DFT results

Crystal	Space group	Method	Remark	Result	observed
wurtzite Ge0.5Si0.5	P63mc	r2SCAN meta-GGA	-	E_hull 28 meV per atom; E_coh 4.25 eV per atom; mass density 3.93 g cm⁻³	-
Bi3AlO6	Cmc21	r2SCAN meta-GGA	-	E_hull 85 meV per atom; E_coh 4.46 eV per atom; mass density 8.32 g cm⁻³; SOC-corrected formation energy -1.570 eV per atom	-
Ca4S3Cl2	C2/m	r2SCAN+rVV10	-	E_hull 54 meV per atom; E_coh 4.84 eV per atom; mass density 2.38 g cm⁻³	-
Na3Sc2RuO6	C2/m	r2SCAN meta-GGA	-	E_hull 33 meV per atom; E_coh 5.39 eV per atom; mass density 4.36 g cm⁻³	-
TlAlTiO4	Imm2	r2SCAN meta-GGA	-	E_hull 49 meV per atom; E_coh 5.84 eV per atom; mass density 4.78 g cm⁻³; SOC-corrected formation energy -2.713 eV per atom	-
C15H19ClN2OS	P-1	r2SCAN+rVV10	-	E_hull 174 meV per atom; E_coh 4.68 eV per atom; mass density 1.39 g cm⁻³	-
CaZnOSe	Cmc21	r2SCAN meta-GGA	-	E_hull 36 meV per atom; E_coh 4.23 eV per atom; mass density 4.38 g cm⁻³	-
PrC6N9	Cmcm	r2SCAN meta-GGA	4f levels left out	E_hull 277 meV per atom; mass density 2.38 g cm⁻³	-
KCu4(AsO4)3	C2/c	r2SCAN meta-GGA	-	E_hull 0.0 meV per atom; E_coh 4.17 eV per atom; mass density 4.75 g cm⁻³	-
Tl4PoSe4	C2/m	r2SCAN+rVV10	-	E_hull 0.0 meV per atom; E_coh 2.90 eV per atom; mass density 8.35 g cm⁻³; SOC-corrected formation energy -0.301 eV per atom	-
C12H12Br2CdN2	C2/c	r2SCAN+rVV10	-	E_hull 145 meV per atom; E_coh 4.80 eV per atom; mass density 2.36 g cm⁻³	-
CsAuS3	C2/c	r2SCAN+rVV10	-	E_hull 0.0 meV per atom; E_coh 3.34 eV per atom; mass density 5.03 g cm⁻³; SOC-corrected formation energy -0.571 eV per atom	-
RbNa2Pu2O7	Cmcm	r2SCAN meta-GGA	-	E_hull 83 meV per atom; E_coh 4.97 eV per atom; mass density 6.65 g cm⁻³	-
Na3ReCl7	Cm	r2SCAN+rVV10	-	E_hull 79 meV per atom; E_coh 3.41 eV per atom; mass density 2.77 g cm⁻³; SOC-corrected formation energy -1.532 eV per atom	-
PaCl4	I41/amd	r2SCAN+rVV10	-	E_hull 0.0 meV per atom; E_coh 4.72 eV per atom; mass density 4.71 g cm⁻³; SOC-corrected formation energy -2.291 eV per atom	density = 4.72 g/cm³ (298 K), formation enthalpy = -1044 kJ/mol (298 K)
Rb2KPuCl6	P21/c	r2SCAN+rVV10	-	E_hull 31 meV per atom; E_coh 3.82 eV per atom; mass density 3.38 g cm⁻³; SOC-corrected formation energy -2.390 eV per atom	-
Ca4PdN2	Cmcm	r2SCAN meta-GGA	-	E_hull 66 meV per atom; E_coh 3.96 eV per atom; mass density 3.58 g cm⁻³	-
La3NiGaS7	P63	r2SCAN meta-GGA	-	E_hull 0.0 meV per atom; E_coh 5.19 eV per atom; mass density 4.68 g cm⁻³	-
Ba2Sb2Se5	P21	r2SCAN+rVV10	-	E_hull 3 meV per atom; E_coh 3.88 eV per atom; mass density 5.37 g cm⁻³; SOC-corrected formation energy -1.260 eV per atom	-
Tl2PbNpF8	I-4m2	r2SCAN+U	-	E_hull 20 meV per atom; mass density 7.71 g cm⁻³	-
KHPO3F	P21	r2SCAN meta-GGA	-	E_hull 0.0 meV per atom; E_coh 4.56 eV per atom; mass density 2.37 g cm⁻³	-
C14H26CoO20S2	P-1	r2SCAN+U+rVV10	-	E_hull 102 meV per atom; mass density 1.86 g cm⁻³	-
Sr2Zn2Sb2O	P63/mmc	r2SCAN meta-GGA	-	E_hull 0.0 meV per atom; E_coh 3.38 eV per atom; mass density 5.55 g cm⁻³; SOC-corrected formation energy -1.311 eV per atom	-
Fr2NaCoF6	C2/m	r2SCAN+U	-	E_hull 0.0 meV per atom; mass density 6.02 g cm⁻³; SOC-corrected formation energy -2.722 eV per atom	-
InGaUBr6	P-31c	r2SCAN+U	-	E_hull 105 meV per atom; mass density 4.34 g cm⁻³	-
Na7USe6	R3	r2SCAN+rVV10	-	E_hull 60 meV per atom; E_coh 3.44 eV per atom; mass density 3.86 g cm⁻³; SOC-corrected formation energy -1.298 eV per atom	-
BiFe2InO6	R3	r2SCAN+U	-	E_hull 52 meV per atom; mass density 7.43 g cm⁻³; SOC-corrected formation energy -1.577 eV per atom	-
Na3Sr2PaS6	C2/m	r2SCAN+rVV10	-	E_hull 0.0 meV per atom; E_coh 4.67 eV per atom; mass density 3.78 g cm⁻³; SOC-corrected formation energy -1.962 eV per atom	-
Cs6Au2OCl2	C2/m	r2SCAN+rVV10	-	E_hull 87 meV per atom; E_coh 2.84 eV per atom; mass density 4.50 g cm⁻³; SOC-corrected formation energy -1.198 eV per atom	-
ZnNiCoF6	P-31c	r2SCAN+U	-	E_hull 36 meV per atom; mass density 4.90 g cm⁻³	-
Ba3V2N4	Imma	r2SCAN meta-GGA	-	E_hull 94 meV per atom; E_coh 4.94 eV per atom; mass density 5.12 g cm⁻³	-
C15H15MnN5O4	P-1	r2SCAN+rVV10	-	E_hull 192 meV per atom; E_coh 5.02 eV per atom; mass density 1.70 g cm⁻³	-